{"compound": "tetragonal Ca3Ag2Zn", "space_group": "P4/mmm", "method": "r²SCAN", "unscreened Drude ħω_p [eV]": 5.94, "lowest principal unscreened plasma frequency [eV]": 5.85, "lowest plasmon energy ħω_pl [eV]": 10.48, "plasmonic FOM (−Re ε/Im ε) at 633 nm": 1.3, "absorptance averaged over the solar spectrum in the opaque limit [%]": 28, "VLT (10 nm film) [%]": 55}